Calculated properties

* glassy Ge19Sb27Se54: r2SCAN+rVV10 (remark: a learned potential made the glass) specific heat capacity in the harmonic approximation at 100 K 0.206 J g⁻¹ K⁻¹, specific heat capacity in the harmonic approximation at 150 K 0.240 J g⁻¹ K⁻¹, specific heat capacity in the harmonic approximation at 200 K 0.255 J g⁻¹ K⁻¹, specific heat capacity in the harmonic approximation at 250 K 0.263 J g⁻¹ K⁻¹, specific heat capacity in the harmonic approximation at 300 K 0.268 J g⁻¹ K⁻¹, specific heat capacity in the harmonic approximation at 400 K 0.273 J g⁻¹ K⁻¹
* CNa3O7PV (space group P2_1/m): r2SCAN+U principal EFG component Vzz at the P site -0.183 ×10²¹ V/m², P-site field-gradient asymmetry parameter 0.00
* film of aluminum(001) on lanthanum indate (001): r2SCAN+rVV10 with HSE06 band edges n-SBH 0.83 eV
* BaAgSi2P3 (space group P21/m): r2SCAN lowest zone-centre optic mode frequency (negative when imaginary) 43.04 cm-1, mean high-frequency relative permittivity 9.087, mean long-wavelength refractive index 3.014
* silver copper sulfide AgCuS (space group Cmcm): r2SCAN+SOC (remark: The undoped crystal's own electrons and holes change the coefficient by 10 μV/K or more up to 10¹⁹ per cm³ at 600 K and up to 10²⁰ at 900 K, and the second set's often at heavier doping and lower temperature too. Those values, of which some even have their sign reversed, hang on the gap, and on giving electrons and holes the same relaxation time. r2SCAN usually makes a gap too narrow. HSE06 gives these bands a gap of 1.03 eV) intrinsic σ/τ along c at 300 K 0.00057 ×10¹⁸ per Ω m s, intrinsic σ/τ along c at 600 K 0.095 ×10¹⁸ per Ω m s, intrinsic σ/τ along c at 900 K 0.70 ×10¹⁸ per Ω m s
* copper manganese palladium oxide CuMnPdO4 (space group Imma): r2SCAN+U magnetic moment 0.00 μB/atom
* BaGe2PdSi (space group I4mm): PET-OMAD-S (machine-learned potential) Hill-averaged shear modulus GH 41.35 GPa, Young's modulus (Voigt–Reuss–Hill average) 105.2 GPa, single-crystal elastic constant C11 120.6 GPa, single-crystal elastic constant C12 56.30 GPa, single-crystal elastic constant C13 53.74 GPa, single-crystal elastic constant C33 123.8 GPa
* ordered Si0.25Ge0.75C (space group Amm2): r2SCAN electron band mass 0.34 m₀